crystal	symmetry	theory	result
tetragonal ScMoMnCo	P4mm, #99	PET-OMat-S (machine-learned potential)	conventional cell volume (Z = 1) 57.47 Å³
orthorhombic ScAl<sub>2</sub>N<sub>3</sub>	Immm, #71	DFT (r2SCAN)	conventional cell volume 112.6 Å³; number of atoms in the cell 12
cubic AlB<sub>3</sub>N<sub>4</sub>	P-43m, #215	GFN1-xTB (tight binding)	conventional cell volume (8 atoms) 57.88 Å³
triclinic CsCu<sub>2</sub>CoBr<sub>8</sub>	P-1, #2	r2SCAN+U+rVV10	conventional cell volume (12 atoms) 371.9 Å³